DFT results

Calculations on conduction electrons in rhombohedral HfCaO₃ (R-3) with HSE06 + SOC yield an absolute Seebeck coefficient S(T = 600 K) at doping level N = 1e+18 cm⁻³ of -528 μV/K, an absolute Seebeck coefficient S(T = 600 K) at doping level N = 1e+19 cm⁻³ of -335 μV/K, an absolute Seebeck coefficient S(T = 600 K) at doping level N = 1e+20 cm⁻³ of -184 μV/K and an absolute Seebeck coefficient S(T = 600 K) at doping level N = 1e+21 cm⁻³ of -146 μV/K.